In₅P₃Sb₂ (No. 5), neutral missing Sb atom, 30-atom cell, from the pure elements by PET-MAD-S 1.6 (machine-learned potential) -> formation energy E_f 2.53 eV
BaSr₃Zr₄O₁₂ (No. 111), +1% biaxial strain in the (001) plane, other dimensions held by r2SCAN meta-GGA -> calculated direct band gap 4.063 eV
Al(111)/InS(101) interface by r2SCAN+rVV10 with HSE06 band edges (remark: this method failed a lab check: a barrier's change between two metals on one substrate) -> Schottky barrier Φ_n 0.65 eV, Schottky barrier Φ_p 1.24 eV
rutile-type palladium(II) fluoride (No. 136), at 300 K by r2SCAN meta-GGA -> Λ_median of heat-carrying phonons 24 nm, median heat-carrier speed 2.2 km/s, median relaxation time of heat-carrying phonons 8.8 ps
1T-niobium ditelluride by BEEF-vdW -> lowest zone-centre optic mode frequency (negative when imaginary) 103.5 cm-1
Ni8Ge (I4/mmm), (100) surface, ending in Ni2Ge over 3 Ni and, on the other side, ending in 3 Ni over 3 Ni by r2SCAN meta-GGA -> average surface energy 2.23 J/m^2, average isotropic surface stress (positive = tensile) 1.8 N/m
Mg₂VWO₆ (No. 1) by r2SCAN+U and HSE06 (remark: signs depend on the cell's orientation) -> piezoelectric strain coefficient d21 1.5 pC/N, piezoelectric strain coefficient d22 -1.9 pC/N, piezoelectric strain coefficient d23 -0.4 pC/N, piezoelectric strain coefficient d24 -3.1 pC/N, piezoelectric strain coefficient d25 -1.4 pC/N, piezoelectric strain coefficient d26 0.6 pC/N
Ca₁₁Al₁₄O₃₂ (No. 5), holes by HSE06+SOC (remark: The holes are so heavy that they may hop rather than move in bands, which the calculation assumes) -> 300 K Seebeck coefficient when doped to 1e+18 carriers per cubic centimeter 722 uV/K, 300 K Seebeck coefficient when doped to 1e+19 carriers per cubic centimeter 524 uV/K, 300 K Seebeck coefficient when doped to 1e+20 carriers per cubic centimeter 324 uV/K, 300 K Seebeck coefficient when doped to 1e+21 carriers per cubic centimeter 107 uV/K
O-Zr glass (33.3 at.% Zr, balance O), Ce on the Zr site by HSE06 hybrid DFT (remark: this method failed its lab check; a learned potential made the glass; the carrier often lies away from the defect) -> SD of the (+1/0) level above E_V over sites 0.18 eV
Sr₃Ta₂O₈ (No. 15), (001) face, top layer a half layer of Sr, then O, O, Ta, O, O, Sr, O, O, Ta, O, O, 2 Sr and O by r2SCAN meta-GGA -> filled surface-state position with respect to the VB maximum 0.20 eV, isotropic surface stress f (tensile positive) 0.7 N/m
palladium monogermanide (No. 194) by r2SCAN meta-GGA -> Pd 4d orbital occupancy per atom 9.2, occupied Pd 4d band centre relative to E_F -3.75 eV, Ge 4s orbital occupancy per atom 1.5, occupied Ge 4s band centre relative to E_F -8.78 eV, Ge 4p orbital occupancy per atom 2.6, occupied Ge 4p band centre relative to E_F -3.48 eV
RbBaHgBi (No. 216), on the lattice of KBaHgBi by r2SCAN meta-GGA -> mean nearest-neighbor separation 3.641 angstrom, average nearest-neighbor distance at the 8-coordinate Rb site 3.641 angstrom
Ca₂PdAuAs₂ (No. 187), (101̄0) face, top layer PdAs, then AuAs and, on the other side, top layer 2 Ca, then AuAs by r2SCAN meta-GGA -> average surface energy 1.08 J/m^2, average isotropic surface stress (positive = tensile) 1.3 N/m
Rb₂KGdI₆ (No. 5) by an estimate of Ce³⁺'s light (r2SCAN+U ΔSCF and a learned potential's force constants, scaled to measurement) -> estimated Ce³⁺ 5d–4f photoluminescence (PL) energy 3.15 eV
NaLi₃BaB₆O₁₂ (No. 148) by r2SCAN meta-GGA -> conduction-band effective mass parallel to the ab plane 0.64 m_e, m_e* along c 0.69 m_e
SrS3 (P-421m) by GW (G₀W₀@r2SCAN) -> calculated direct band gap 3.17 eV, QP weight at the VBM 0.77, Z_CBM 0.79, calculated E_g^SOC 3.16 eV, calculated E_g^dir (with SOC) 3.16 eV
Si(111) covered by Ca₄P₂O(101), lattice match 2 by r2SCAN+rVV10 -> shortest film–substrate distance 2.28 angstrom
SrAg2SnS4 (I222), -2.4% uniaxial strain along [010] by BLYP (remark: doubtful: it relaxed to a cell whose proportions differ from the given one's by over 8%) -> average volume per atom 27.4 Å³/atom
Cu3N (Pm-3m), on the r2SCAN structure by an optimally tuned hybrid with spin-orbit coupling -> calculated band gap 0.81 eV [experiment: band gap = 1.75 eV]
MgGa (No. 136) by r2SCAN, from the optical spectrum -> plasma frequency of the Drude term 4.52 eV
Ti₅WFe₄ (No. 123) by r2SCAN meta-GGA -> bulk elastic modulus 204 GPa
In5Al (I4/mcm) by r2SCAN meta-GGA -> average volume per atom 25.5 Å³/atom
SrSbO₂Cl (No. 63) by r2SCAN meta-GGA -> Cl-site V_zz -0.83 ×10²¹ V/m², η_Q(Cl) 0.21, unsigned quadrupole coupling constant (QCC) of Cl 1.65 MHz, highest pure quadrupole resonance frequency of chlorine 0.829 MHz
Fe₂NiPd₉ (No. 123) by r2SCAN meta-GGA -> local magnetic moment on Fe 3.54 μB, local magnetic moment on Ni 1.13 μB